{"compound": "Cl10 K4 O1 Os2", "space_group": "I4/mmm, tetragonal", "method": "r²SCAN+rVV10", "Os–O nearest-neighbor distance [angstrom]": 1.80, "Os–Cl nearest-neighbor distance [angstrom]": 2.33, "K–Cl nearest-neighbor distance [angstrom]": 3.16}
{"compound": "Na2 Te4 U1 Y1", "space_group": "P2/m, monoclinic", "method": "r²SCAN+rVV10", "Y–Te nearest-neighbor distance [angstrom]": 3.10, "U–Te nearest-neighbor distance [angstrom]": 3.16, "Na–Te nearest-neighbor distance [angstrom]": 3.19}
{"compound": "Ba8 Pd2 Pt1 Rh1", "space_group": "Cmmm, orthorhombic", "method": "r²SCAN", "Ba–Rh nearest-neighbor distance [angstrom]": 3.08, "Ba–Pt nearest-neighbor distance [angstrom]": 3.15, "Ba–Pd nearest-neighbor distance [angstrom]": 3.16}
{"compound": "Ba4 F17 La3", "space_group": "P1, triclinic", "method": "r²SCAN", "La–F nearest-neighbor distance [angstrom]": 2.38, "Ba–F nearest-neighbor distance [angstrom]": 2.62, "nearest-neighbour spacing d(F–F) [angstrom]": 2.77}
{"compound": "Ag2 Au3", "space_group": "I4/mmm, tetragonal", "method": "r²SCAN", "nearest-neighbour spacing d(Ag–Ag) [angstrom]": 2.89, "nearest-neighbour spacing d(Au–Au) [angstrom]": 2.89}
{"compound": "Al7 Co1 Cu2", "space_group": "P4/mnc, tetragonal", "method": "r²SCAN", "Co–Al nearest-neighbor distance [angstrom]": 2.43, "Cu–Al nearest-neighbor distance [angstrom]": 2.51}
{"compound": "Ba2Pd6AgSb", "space_group": "C2/m", "method": "r²SCAN", "Pd–Sb nearest-neighbor distance [angstrom]": 2.58, "Pd–Ag nearest-neighbor distance [angstrom]": 2.72, "Ba–Pd nearest-neighbor distance [angstrom]": 3.32}
{"compound": "B3 MgSe", "method": "r²SCAN+rVV10", "Mg–Se nearest-neighbor distance [angstrom]": 2.57}
{"compound": "Ag3 Cr8 Mn1 S16", "space_group": "R3m, rhombohedral", "method": "r²SCAN", "Mn–S nearest-neighbor distance [angstrom]": 2.36, "Cr–S nearest-neighbor distance [angstrom]": 2.38, "Ag–S nearest-neighbor distance [angstrom]": 2.44}
{"compound": "Br4 I3 Nb3 S1", "space_group": "P3m1, trigonal", "method": "r²SCAN+rVV10", "Nb–S nearest-neighbor distance [angstrom]": 2.39, "Nb–Br nearest-neighbor distance [angstrom]": 2.56, "Nb–I nearest-neighbor distance [angstrom]": 2.88}
{"compound": "Cu1 I1 S1", "space_group": "C2/m, monoclinic", "method": "r²SCAN+rVV10", "nearest-neighbour spacing d(S–S) [angstrom]": 2.02, "Cu–S nearest-neighbor distance [angstrom]": 2.34, "Cu–I nearest-neighbor distance [angstrom]": 2.62}
{"compound": "C2H7N4O5PZn", "space_group": "P2_1/c, monoclinic", "method": "r²SCAN+rVV10", "N–H nearest-neighbor distance [angstrom]": 1.01, "C–O nearest-neighbor distance [angstrom]": 1.24, "C–N nearest-neighbor distance [angstrom]": 1.32, "P–O nearest-neighbor distance [angstrom]": 1.51, "Zn–O nearest-neighbor distance [angstrom]": 1.91}
{"compound": "Au1 Bi1 Se1", "space_group": "P3m1, trigonal", "method": "r²SCAN+rVV10", "Au–Se nearest-neighbor distance [angstrom]": 2.75, "Bi–Au nearest-neighbor distance [angstrom]": 2.85}
{"compound": "Cl8 Cs1 Sc1 Sn2", "space_group": "P-3, trigonal", "method": "r²SCAN+rVV10", "Sn–Cl nearest-neighbor distance [angstrom]": 2.45, "Sc–Cl nearest-neighbor distance [angstrom]": 2.48, "Cs–Cl nearest-neighbor distance [angstrom]": 3.56}
{"compound": "Nb2 Te4 Ti1", "space_group": "C2/m, monoclinic", "method": "r²SCAN", "Nb–Te nearest-neighbor distance [angstrom]": 2.75, "Ti–Te nearest-neighbor distance [angstrom]": 2.78}
{"compound": "Ba2Pd5Sb", "space_group": "I4mm", "method": "r²SCAN", "Pd–Sb nearest-neighbor distance [angstrom]": 2.59, "Ba–Pd nearest-neighbor distance [angstrom]": 3.20}
{"compound": "Ca2 Mg1 Mo1 N4", "space_group": "Pmn2_1, orthorhombic", "method": "r²SCAN", "Mo–N nearest-neighbor distance [angstrom]": 1.83, "Mg–N nearest-neighbor distance [angstrom]": 2.04, "Ca–N nearest-neighbor distance [angstrom]": 2.27}
{"compound": "F5 Fr2 Zn1", "space_group": "P4/mmm, tetragonal", "method": "r²SCAN", "Zn–F nearest-neighbor distance [angstrom]": 1.88, "Fr–F nearest-neighbor distance [angstrom]": 3.17}
{"compound": "CuSn4", "space_group": "I4/mmm", "method": "r²SCAN", "Cu–Sn nearest-neighbor distance [angstrom]": 2.76}
{"compound": "Rb2PdCrS4", "space_group": "Fddd", "method": "r²SCAN+rVV10", "Cr–S nearest-neighbor distance [angstrom]": 2.13, "Pd–S nearest-neighbor distance [angstrom]": 2.37, "Rb–S nearest-neighbor distance [angstrom]": 3.27}
{"compound": "Ca1 Mg6", "space_group": "Pnma, orthorhombic", "method": "r²SCAN", "nearest-neighbour spacing d(Mg–Mg) [angstrom]": 2.90, "Ca–Mg nearest-neighbor distance [angstrom]": 3.41}
{"compound": "C20H14CuO10", "space_group": "P-1, triclinic", "method": "r²SCAN+rVV10", "H–O nearest-neighbor distance [angstrom]": 0.99, "H–C nearest-neighbor distance [angstrom]": 1.08, "C–O nearest-neighbor distance [angstrom]": 1.22, "nearest-neighbour spacing d(C–C) [angstrom]": 1.36, "Cu–O nearest-neighbor distance [angstrom]": 1.94}
{"compound": "Ag1 Rh2 Zr1", "space_group": "P4/mmm, tetragonal", "method": "r²SCAN", "Rh–Ag nearest-neighbor distance [angstrom]": 2.79, "Zr–Rh nearest-neighbor distance [angstrom]": 2.79}
{"compound": "La2 Si4 Zr3", "space_group": "P2_1/c, monoclinic", "method": "r²SCAN", "nearest-neighbour spacing d(Si–Si) [angstrom]": 2.55, "Zr–Si nearest-neighbor distance [angstrom]": 2.75, "La–Si nearest-neighbor distance [angstrom]": 3.02}
{"compound": "Sc2Se2S", "space_group": "Immm", "method": "r²SCAN", "Sc–S nearest-neighbor distance [angstrom]": 2.60, "Sc–Se nearest-neighbor distance [angstrom]": 2.67}
{"compound": "Ag3 Au4 Ca2", "space_group": "Fmmm, orthorhombic", "method": "r²SCAN", "nearest-neighbour spacing d(Ag–Ag) [angstrom]": 2.73, "nearest-neighbour spacing d(Au–Au) [angstrom]": 2.78, "Ca–Au nearest-neighbor distance [angstrom]": 3.03}
{"compound": "As1 Co1 Sn1", "space_group": "P2_1/c, monoclinic", "method": "r²SCAN", "Co–As nearest-neighbor distance [angstrom]": 2.26, "Co–Sn nearest-neighbor distance [angstrom]": 2.61}
{"compound": "Cs2 Cu1 F4", "space_group": "Cmce, orthorhombic", "method": "r²SCAN+U", "Cu–F nearest-neighbor distance [angstrom]": 1.91, "Cs–F nearest-neighbor distance [angstrom]": 3.01}
{"compound": "F6 Pb1 Zr1", "space_group": "Fm-3m, cubic", "method": "r²SCAN", "Zr–F nearest-neighbor distance [angstrom]": 2.02, "Pb–F nearest-neighbor distance [angstrom]": 2.46}
{"compound": "Cs2 Mn1 Pu2 Se6", "space_group": "C2/m, monoclinic", "method": "r²SCAN+rVV10", "Mn–Se nearest-neighbor distance [angstrom]": 2.72, "Pu–Se nearest-neighbor distance [angstrom]": 2.83, "Cs–Se nearest-neighbor distance [angstrom]": 3.57}
{"compound": "Pd8CuP2", "space_group": "C2/m", "method": "r²SCAN", "Pd–P nearest-neighbor distance [angstrom]": 2.33, "Pd–Cu nearest-neighbor distance [angstrom]": 2.57}
{"compound": "Al6 Ca4 O12 Po1", "space_group": "I-43m, cubic", "method": "r²SCAN", "Al–O nearest-neighbor distance [angstrom]": 1.75, "Ca–O nearest-neighbor distance [angstrom]": 2.29, "Ca–Po nearest-neighbor distance [angstrom]": 3.20}